## Au$_2$TlSb [P-6m2]
r2SCAN meta-GGA results
total spin moment: 0.00 μB per formula unit

## Mg2MnZnO4 [P4mm]
GGA-PBE results
remark: not the ground state
total spin moment: 4.84 μB per formula unit